First-principles data

At the r2SCAN level, monoclinic Sr8RhPt2 (C2/m, no. 12) shows an energy above hull of 19 meV/atom, a cohesive energy of 3.29 eV/atom, a states at Fermi level of 0.45 per eV per atom, an unenhanced Sommerfeld coefficient of 11.6 mJ/(mol K²), a density of 4.62 g/cm³ and a formation energy with spin-orbit coupling of -0.427 eV/atom. At the r2SCAN level, rhombohedral AgAl6 (R-3, no. 148) shows an energy above hull of 45 meV/atom, a cohesive energy of 3.46 eV/atom, a states at Fermi level of 0.34 per eV per atom, an unenhanced Sommerfeld coefficient of 5.53 mJ/(mol K²) and a density of 3.94 g/cm³. At the r2SCAN level, trigonal LiYPd2Ge2 (P-3m1, no. 164) shows an energy above hull of 12 meV/atom, a cohesive energy of 4.40 eV/atom, a states at Fermi level of 0.44 per eV per atom, an unenhanced Sommerfeld coefficient of 6.24 mJ/(mol K²) and a density of 7.26 g/cm³. At the r2SCAN level, hexagonal YHf3N4 (P6_3/mmc, no. 194) shows an energy above hull of 39 meV/atom, a cohesive energy of 7.20 eV/atom, a states at Fermi level of 0.28 per eV per atom, an unenhanced Sommerfeld coefficient of 5.20 mJ/(mol K²), a density of 11.55 g/cm³ and a formation energy with spin-orbit coupling of -1.905 eV/atom. At the r2SCAN level, cubic Mg2Ag (Fd-3m, no. 227) shows an energy above hull of 0.0 meV/atom, a cohesive energy of 2.26 eV/atom, a states at Fermi level of 0.27 per eV per atom, an unenhanced Sommerfeld coefficient of 1.95 mJ/(mol K²) and a density of 4.37 g/cm³. According to r2SCAN, Mg3Pd20Si6 (Fm-3m) has an energy above hull of 6 meV/atom, a cohesive energy of 4.63 eV/atom, a states at Fermi level of 0.36 per eV per atom, an unenhanced Sommerfeld coefficient of 24.6 mJ/(mol K²) and a density of 8.98 g/cm³. At the r2SCAN level, rhombohedral Hf2Rh3Sn2 (R3m, no. 160) shows an energy above hull of 0.0 meV/atom, a cohesive energy of 5.92 eV/atom, a states at Fermi level of 0.46 per eV per atom, an unenhanced Sommerfeld coefficient of 7.56 mJ/(mol K²), a density of 11.64 g/cm³ and a formation energy with spin-orbit coupling of -0.843 eV/atom. At the r2SCAN level, trigonal CaMgNi2Ge2 (P-3m1, no. 164) shows an energy above hull of 19 meV/atom, a cohesive energy of 3.98 eV/atom, a states at Fermi level of 0.45 per eV per atom, an unenhanced Sommerfeld coefficient of 6.36 mJ/(mol K²) and a density of 5.32 g/cm³. At the r2SCAN+rVV10 level, Tl4PoSe5 (I4/m) shows an energy above hull of 35 meV/atom, a cohesive energy of 2.85 eV/atom, a states at Fermi level of 0.49 per eV per atom, an unenhanced Sommerfeld coefficient of 11.4 mJ/(mol K²), a density of 8.46 g/cm³ and a formation energy with spin-orbit coupling of -0.262 eV/atom. At the r2SCAN+rVV10 level, orthorhombic Ba2Ge2Bi (Cmmm, no. 65) shows an energy above hull of 44 meV/atom, a cohesive energy of 3.81 eV/atom, a states at Fermi level of 0.42 per eV per atom, an unenhanced Sommerfeld coefficient of 4.95 mJ/(mol K²), a density of 6.61 g/cm³ and a formation energy with spin-orbit coupling of -0.787 eV/atom. According to r2SCAN+rVV10, SrBi5 (Cmmm) has an energy above hull of 99 meV/atom, a cohesive energy of 2.71 eV/atom, a states at Fermi level of 0.48 per eV per atom, an unenhanced Sommerfeld coefficient of 6.78 mJ/(mol K²), a density of 9.86 g/cm³ and a formation energy with spin-orbit coupling of -0.270 eV/atom. According to r2SCAN, tetragonal Ag4AuZn4 (I4/mmm, no. 139) has an energy above hull of 49 meV/atom, a cohesive energy of 2.36 eV/atom, a states at Fermi level of 0.26 per eV per atom, an unenhanced Sommerfeld coefficient of 5.40 mJ/(mol K²), a density of 10.33 g/cm³ and a formation energy with spin-orbit coupling of -0.047 eV/atom. At the r2SCAN level, monoclinic MnPd2 (C2/m, no. 12) shows an energy above hull of 20 meV/atom, a cohesive energy of 4.24 eV/atom, a states at Fermi level of 0.35 per eV per atom, an unenhanced Sommerfeld coefficient of 2.43 mJ/(mol K²) and a density of 9.96 g/cm³. According to r2SCAN, tetragonal Mn2Ni9Ge (P4/mmm, no. 123) has an energy above hull of 6 meV/atom, a cohesive energy of 4.56 eV/atom, a states at Fermi level of 0.51 per eV per atom, an unenhanced Sommerfeld coefficient of 14.4 mJ/(mol K²) and a density of 8.83 g/cm³. At the r2SCAN level, Ta3W2Cr (Cmmm) shows an energy above hull of 62 meV/atom, a cohesive energy of 7.23 eV/atom, a states at Fermi level of 0.74 per eV per atom, an unenhanced Sommerfeld coefficient of 10.44 mJ/(mol K²), a density of 16.35 g/cm³ and a formation energy with spin-orbit coupling of -0.014 eV/atom. At the r2SCAN level, cubic Li2PtSb (F-43m, no. 216) shows an energy above hull of 0.0 meV/atom, a cohesive energy of 3.58 eV/atom, a states at Fermi level of 0.30 per eV per atom, an unenhanced Sommerfeld coefficient of 2.80 mJ/(mol K²), a density of 8.75 g/cm³ and a formation energy with spin-orbit coupling of -0.716 eV/atom. At the r2SCAN level, rhombohedral CeAm3O8 (R-3m, no. 166) shows an energy above hull of 7 meV/atom, a cohesive energy of 6.04 eV/atom, a states at Fermi level of 0.55 per eV per atom, an unenhanced Sommerfeld coefficient of 15.6 mJ/(mol K²), a density of 10.54 g/cm³ and a formation energy with spin-orbit coupling of -3.333 eV/atom. According to r2SCAN, tetragonal RuAu2Zn5 (I4/mmm, no. 139) has an energy above hull of 29 meV/atom, a cohesive energy of 2.74 eV/atom, a states at Fermi level of 0.31 per eV per atom, an unenhanced Sommerfeld coefficient of 5.76 mJ/(mol K²), a density of 11.67 g/cm³ and a formation energy with spin-orbit coupling of -0.181 eV/atom. At the r2SCAN level, orthorhombic Y5Mg16Cu5 (Cmcm, no. 63) shows an energy above hull of 0.0 meV/atom, a cohesive energy of 2.74 eV/atom, a states at Fermi level of 0.49 per eV per atom, an unenhanced Sommerfeld coefficient of 30.2 mJ/(mol K²) and a density of 3.36 g/cm³. At the r2SCAN level, monoclinic CsNp2F8 (C2/m, no. 12) shows an energy above hull of 0.0 meV/atom, a cohesive energy of 5.44 eV/atom, a states at Fermi level of 0.80 per eV per atom, an unenhanced Sommerfeld coefficient of 20.7 mJ/(mol K²), a density of 6.91 g/cm³ and a formation energy with spin-orbit coupling of -3.921 eV/atom. According to r2SCAN, trigonal Ba2Pt4InSn (P-3m1, no. 164) has an energy above hull of 60 meV/atom, a cohesive energy of 4.85 eV/atom, a states at Fermi level of 0.41 per eV per atom, an unenhanced Sommerfeld coefficient of 7.68 mJ/(mol K²), a density of 10.31 g/cm³ and a formation energy with spin-orbit coupling of -0.752 eV/atom. According to r2SCAN, hexagonal NbNi6Ga (P-6m2, no. 187) has an energy above hull of 75 meV/atom, a cohesive energy of 4.88 eV/atom, a states at Fermi level of 0.44 per eV per atom, an unenhanced Sommerfeld coefficient of 8.24 mJ/(mol K²) and a density of 9.25 g/cm³. According to r2SCAN, orthorhombic Ca4In3Si (Pmm2, no. 25) has an energy above hull of 57 meV/atom, a cohesive energy of 3.06 eV/atom, a states at Fermi level of 0.49 per eV per atom, an unenhanced Sommerfeld coefficient of 9.20 mJ/(mol K²) and a density of 3.80 g/cm³. According to r2SCAN, Ti5Mo2Rh (Pbam) has an energy above hull of 33 meV/atom, a cohesive energy of 5.30 eV/atom, a states at Fermi level of 0.74 per eV per atom, an unenhanced Sommerfeld coefficient of 14.00 mJ/(mol K²) and a density of 6.99 g/cm³.